Within HSE06, BaSn2 (space group #227) is found to have a computed E_g of 0.00 eV.